Simulation summary

With PBEsol, we obtain for CoCu in P4/nmm a unit cell volume (8 atoms) of 87.14 Å³ and a volume per atom of 10.89 Å³.
With r2SCAN+SOC, we obtain for C40 Al₂W a unit cell volume of 136.7 Å³ and a number of formula units Z of 3.
Calculations on Ag2MgSnCl6 in R3 with WC yield a unit cell volume (hexagonal axes, 30 atoms) of 727.5 Å³.
Calculations on CdCsP in P4/nmm with PBEsol yield a conventional cell volume of 172.2 Å³, a number of atoms in the cell of 6 and a volume per atom of 28.69 Å³.
Calculations on Ga₂ZnSe₄ in P4̄2m with HSE06 yield a unit cell volume of 169.2 Å³, a number of atoms in the cell of 7 and a volume per atom of 24.18 Å³.
With PBE, we obtain for MoK₂Cl₃Br₃ in R3m a unit cell volume (hexagonal axes) of 832.6 Å³ and a number of formula units Z of 3.
Calculations on GaInCu₂Se₃S in P1 with HISS yield a unit cell volume of 178.5 Å³ and a number of formula units Z of 1.
With r2SCAN, we obtain for V₂LuK₃O₈ in P3̄m1 a conventional cell volume of 223.0 Å³, a number of atoms in the cell of 14 and a volume per atom of 15.93 Å³.
Calculations on Ru₄NbWTi₂ in P4/mmm with optPBE-vdW yield a cell volume V (8 atoms) of 121.6 Å³.
Calculations on HgCd₄S₃Te₂ in R3m with r2SCAN yield a cell volume V (hexagonal axes) of 876.0 Å³ and a number of atoms in the cell of 30.
Calculations on ZnCaO₂ in Pnma with PET-OMAD-S (machine-learned potential) yield a unit cell volume (Z = 4) of 187.8 Å³.
With r2SCAN, we obtain for B1 HfC a unit cell volume (Z = 4) of 99.52 Å³.
With PBE, we obtain for BiNaS₂ in Fdd2 a cell volume of 784.9 Å³, a number of atoms in the cell of 32 and a volume per atom of 24.53 Å³.
With PBE+D3, we obtain for Al2TeSe in R3m a cell volume V (hexagonal axes) of 340.4 Å³, a number of formula units Z of 3 and a volume per atom of 28.37 Å³.
Calculations on Sc2ZrPd in P4/mmm with r2SCAN yield a unit cell volume of 83.25 Å³ and a number of formula units Z of 1.
With r2SCAN+rVV10, we obtain for HgSnSeTe in P3m1 a conventional cell volume of 259.8 Å³, a number of formula units Z of 2 and a volume per atom of 32.47 Å³.
With r2SCAN+rVV10, we obtain for Ga₂ScNiS₅ in P3m1 a unit cell volume of 177.8 Å³, a number of atoms in the cell of 9 and a volume per atom of 19.75 Å³.
With PBE+D3(BJ), we obtain for MgCa₃Cl₈ in C2/m a cell volume V (24 atoms) of 628.3 Å³ and a volume per atom of 26.18 Å³.
With PET-MAD-S 1.6 (machine-learned potential), we obtain for Zn₃Hg₃Se₂Te₄ in Pmm2 a unit cell volume of 356.9 Å³ and a number of atoms in the cell of 12.
With r2SCAN, we obtain for cinnabar-type HgTe a cell volume V of 196.5 Å³ and a number of formula units Z of 3.
With r2SCAN+D3(BJ), we obtain for ZrHf₂S₄Se₂ in Cm a cell volume (Z = 2) of 422.7 Å³.
Calculations on Ni₃Pt₃Mo in P6₃/m with SevenNet-l3i5 (machine-learned potential) yield a cell volume V (Z = 2) of 191.3 Å³ and a volume per atom of 13.67 Å³.
Calculations on Co2Ni2Ge in R-3m with r2SCAN yield a unit cell volume (hexagonal axes) of 169.7 Å³ and a number of atoms in the cell of 15.
With rVV10, we obtain for ScSiTe₃ in P3̄1m a volume of the conventional unit cell (10 atoms) of 311.2 Å³.